Simulation summary

* CsDyMo₂O₈ [P2/c]: hybrid DFT (HSE06) ε_∞ 3.32, refractive index 1.82, birefringence 0.054, reflectance R (hν < E_g) 0.085, optical polarizability 20.2 Å³ per formula unit
* titanium digermanide (010) (Fddd) deposited on disilicon dinitride oxide (010) (Cmc2₁): r²SCAN+rVV10 with HSE06 band edges (remark: this method failed a lab check: a barrier's change between two metals on one substrate) Schottky barrier Φ_n 4.08 eV, Schottky barrier Φ_p 2.57 eV
* Ti₂Ge₃ [Cmce]: DFT (r2SCAN) average Ti Bader charge 1.14 e, average Ge Bader charge -0.76 e
* bulk 2H-moly disulfide, diffusion of interstitial Co, charge state +1, unpaired electrons: 2: hybrid DFT (HSE06) (remark: this method missed its lab check) migration barrier in the (0 0 1) plane 0.37 eV